* Be12 Pt1 (space group I4/mmm): r2SCAN meta-GGA volume 8.4 Å³ per atom
* CdZn5S3Se3 (space group P3m1): PET-OMat-S (machine-learned potential) lowest optical phonon at the zone centre (negative if imaginary) 31.91 cm⁻¹, mean lattice thermal conductivity at 300 K 8.624 W/(m K), lattice thermal conductivity across the c axis at 300 K 9.106 W/(m K), lattice thermal conductivity along the c axis at 300 K 7.662 W/(m K), mean lattice thermal conductivity at 300 K with a single isotope of each element 8.940 W/(m K)